DFT results

| compound | space group | functional | result |
|---|---|---|---|
| cubic Ag<sub>2</sub>Zn<sub>6</sub>B | Fm-3m, #225 | BEEF-vdW | volume of the unit cell 563.3 Å³; number of atoms in the cell 36; volume per atom 15.65 Å³ |
| tetragonal Cu<sub>2</sub>RuV | P4/mmm, #123 | r2SCAN | unit cell volume (Z = 1) 49.45 Å³ |
| Be3Zn3S4Te2 | P3m1 | HSE06 | unit cell volume (12 atoms) 237.1 Å³ |
| Mn2VP2O9 | I4cm | PBE+U | unit cell volume 805.3 Å³; number of formula units Z 4 |